formula; space group; functional; average Bader volume per Rh atom [Å³]; average Bader volume per Ir atom [Å³]
Rh₅Ir₄; I4/mmm, no. 139; r2SCAN; 13.3; 14.7